MACE-MPA-0 (machine-learned potential) gives chalcopyrite copper aluminium diselenide a unit cell volume of 356.5 Å³, a number of formula units Z of 4 and a volume per atom of 22.28 Å³.
SevenNet-l3i5 (machine-learned potential) predicts that ordered MnSe$_{0.5}$Te$_{0.5}$ (Pmmn) (remark: not the ground state) has a unit cell volume (8 atoms) of 176.0 Å³ and a volume per atom of 22.00 Å³.
r2SCAN predicts that TaVCo10Cu4 (Cmmm) (remark: doubtful) has a unit cell volume (Z = 2) of 369.7 Å³.
r2SCAN gives CuAuAl (Ama2) a unit cell volume (12 atoms) of 172.3 Å³.